Calculated properties

| crystal | space group | theory | mean atomic volume [Å³ per atom] |
|---|---|---|---|
| Fe9BeAl17 | I4mm | r2SCAN meta-GGA | 12.7 |
| Mo2STe2Se | Pm | r²SCAN+rVV10 | 23.0 |